We ran r2SCAN on Ni₂Sn₃ (P6₃/mmc, No. 194) and found that its cell volume (10 atoms) is 186.7 Å³. When TaRe₂ (I4/mmm, No. 139) is calculated with PBE, the unit cell volume is 95.94 Å³ and the number of atoms in the cell is 6. We ran PBEsol on LuAlSi₂O₇ (C2, No. 5) and found that its volume of the unit cell (Z = 2) is 237.6 Å³. We ran r2SCAN on CaMg₅Bi₃ (P2/m, No. 10) and found that its unit cell volume (Z = 8) is 2074 Å³ and its volume per atom is 28.81 Å³. We ran r2SCAN on AcZnSnH (P3m1, No. 156) and found that its volume of the conventional unit cell is 86.08 Å³, its number of atoms in the cell is 4 and its volume per atom is 21.52 Å³. We ran vdW-DF2 on AgZnGaS3 (P1) and found that its volume of the conventional unit cell is 139.5 Å³ and its number of atoms in the cell is 6. We ran PBEsol on RbK₃Na₂P₂ (P3m1, No. 156) and found that its unit cell volume is 244.7 Å³ and its number of formula units Z is 1. When dry ice (CO₂) is calculated with SCAN+rVV10, the conventional cell volume is 154.7 Å³ and the number of atoms in the cell is 12. We ran HSE06 on Hf₅In₃ (Cmmm, No. 65) and found that its unit cell volume (16 atoms) is 350.1 Å³. When Hf₆PtAl₂ (P6̄2m, No. 189) is calculated with MACE-MPA-0 (machine-learned potential), the unit-cell volume (Z = 1) is 180.4 Å³. When Ca₃Pd₂Ga₃Ge (P6̄2m, No. 189) is calculated with r2SCAN, the unit cell volume is 183.8 Å³, the number of formula units Z is 1 and the volume per atom is 20.42 Å³. We ran r2SCAN+D3 on K4Nb2S11 (Pca21) and found that its unit-cell volume (68 atoms) is 1727 Å³. We ran rVV10 on In₂S₃ (C2/m, No. 12) and found that its volume of the unit cell (20 atoms) is 555.3 Å³ and its volume per atom is 27.76 Å³. When Si₇C (P4̄3m, No. 215) is calculated with r2SCAN, the conventional cell volume (8 atoms) is 138.1 Å³. We ran r2SCAN+rVV10 on NaBeSb (P6₃/mmc, No. 194) and found that its unit cell volume (6 atoms) is 136.4 Å³. We ran r2SCAN+rVV10 on C₆H₈FeN₈O₂S₂ (C2/c, No. 15) and found that its volume of the conventional unit cell is 1201 Å³ and its number of atoms in the cell is 108.